{"formula": "Mn2Ni3Pt3", "sg": "R-3m", "xc": "r2SCAN meta-GGA", "largest atom-resolved magnetic moment [μB]": 3.82, "magnetization [T]": 1.16, "magnitude of the spin polarization at the Fermi level [%]": 20, "energy change from FM to the most stable non-FM ordering [meV per magnetic atom]": 118}
{"formula": "CoPa2O6", "sg": "Pbcn, #60", "xc": "r2SCAN+U", "largest atom-resolved magnetic moment [μB]": 2.59, "magnetization [T]": 0.00, "energy change from FM to the most stable non-FM ordering [meV per magnetic atom]": -3}
{"formula": "BaV3Sb5", "sg": "Cmmm", "xc": "r2SCAN meta-GGA", "largest atom-resolved magnetic moment [μB]": 1.64, "magnetization [T]": 0.08, "magnitude of the spin polarization at the Fermi level [%]": 43, "energy change from FM to the most stable non-FM ordering [meV per magnetic atom]": -78}
{"formula": "CaPr3Ga2", "sg": "P-3m1, #164", "xc": "r2SCAN meta-GGA", "remark": "4f moments left out; the magnetic order is undecided", "largest atom-resolved magnetic moment [μB]": 0.29, "magnetization [T]": 0.05, "magnitude of the spin polarization at the Fermi level [%]": 68, "energy change from FM to the most stable non-FM ordering [meV per magnetic atom]": -1}
{"formula": "AcNi2", "sg": "P6/mmm", "xc": "r2SCAN meta-GGA", "largest atom-resolved magnetic moment [μB]": 0.41, "magnetization [T]": 0.00, "magnitude of the spin polarization at the Fermi level [%]": 0.0, "energy change from FM to the most stable non-FM ordering [meV per magnetic atom]": -6}
{"formula": "Gd2RhAs2", "sg": "P63/mmc, #194", "xc": "r2SCAN meta-GGA", "largest atom-resolved magnetic moment [μB]": 7.04, "magnetization [T]": 0.00, "magnitude of the spin polarization at the Fermi level [%]": 0.0, "energy change from FM to the most stable non-FM ordering [meV per magnetic atom]": -6}
{"formula": "CuFeO(AsO4)", "sg": "Pnma", "xc": "r2SCAN meta-GGA", "largest atom-resolved magnetic moment [μB]": 3.70, "magnetization [T]": 0.00, "energy change from FM to the most stable non-FM ordering [meV per magnetic atom]": -1}
{"formula": "L10 FeNi", "sg": "P4/mmm", "xc": "r2SCAN meta-GGA", "largest atom-resolved magnetic moment [μB]": 2.95, "magnetization [T]": 1.84, "magnitude of the spin polarization at the Fermi level [%]": 55, "energy change from FM to the most stable non-FM ordering [meV per magnetic atom]": 137, "experiment": "Fe0.5Ni0.5 (alloy, Fm-3m): ordered moment 2.54 μB (single crystal, for Fe, 300 K, disordered, neutron scattering); FeNi (Fm-3m): saturation magnetisation 1.6 T (300 K, saturation flux density, quasi-static)"}
{"formula": "Ba2YMoO6", "sg": "Fm-3m", "xc": "r2SCAN meta-GGA", "largest atom-resolved magnetic moment [μB]": 0.52, "magnetization [T]": 0.08, "magnitude of the spin polarization at the Fermi level [%]": 100, "energy change from FM to the most stable non-FM ordering [meV per magnetic atom]": 20}
{"formula": "MnNi4P", "sg": "Pmn21, #31", "xc": "r2SCAN meta-GGA", "largest atom-resolved magnetic moment [μB]": 3.76, "magnetization [T]": 0.93, "magnitude of the spin polarization at the Fermi level [%]": 24, "energy change from FM to the most stable non-FM ordering [meV per magnetic atom]": 44.5}
{"formula": "CrMnAs2", "sg": "P-3m1, #164", "xc": "DFT (PBE)", "largest atom-resolved magnetic moment [μB]": 2.76, "magnetization [T]": 0.95, "magnitude of the spin polarization at the Fermi level [%]": 18, "energy change from FM to the most stable non-FM ordering [meV per magnetic atom]": 17}
{"formula": "Co2SeCl2", "sg": "I-4m2, #119", "xc": "r2SCAN meta-GGA", "largest atom-resolved magnetic moment [μB]": 2.35, "magnetization [T]": 0.00, "energy change from FM to the most stable non-FM ordering [meV per magnetic atom]": -111}